Computed values

Q: What does revPBE+D3 give for covellite copper(II) sulfide (remark: the same as without the splitting, since it is a metal in revPBE+D3)?
A: The highest zone-centre mode frequency (LO/TO splitting included) is 465 cm^-1.

Task: estimate the revPBE+D3 result for AlTa4C3 (P63/mmc, hexagonal) (remark: the same as without the splitting, since it is a metal in revPBE+D3).
Answer: highest zone-centre mode frequency (LO/TO splitting included) 701 cm^-1

Q: What does PBE0 give for Ti3GeC2 MAX phase (remark: the same as without the splitting, since it is a metal in PBE0)?
A: The highest zone-centre mode frequency (LO/TO splitting included) is 706 cm^-1.